DFT results

1. MnRuAs2P2 (space group P2), 2 + 2 superlattice: PBEsol+DMFT calculated band gap 0.0 eV
2. rock-salt ytterbium monosulfide: r²SCAN shear modulus (isotropic average) 56.0 GPa, polycrystalline elastic modulus E 133 GPa, polycrystalline Poisson's ratio ν 0.184, stiffness matrix element C11 182 GPa, stiffness matrix element C12 13.6 GPa, stiffness matrix element C13 13.6 GPa
3. W6Mo2Cr (space group Fmmm): r²SCAN imaginary part of the interband dielectric function at 0.5 eV 41, imaginary part of the interband dielectric function at 0.75 eV 30, imaginary part of the interband dielectric function at 1 eV 22, imaginary part of the interband dielectric function at 1.25 eV 21, imaginary part of the interband dielectric function at 1.5 eV 27, imaginary part of the interband dielectric function at 2 eV 26
4. rutile niobium dioxide (space group P42/mnm): r²SCAN density 5.873 g/cm^3, ⟨dNN⟩ 2.006 Å, length of lattice vector a 4.939 Å, lattice parameter c 2.895 Å, avg. distance from Nb to its 6 NNs 2.052 Å; vs measured: density = 5.9 g/cm³ (rutile type), a = 4.82, c = 2.98 Å (C4 (rutile type))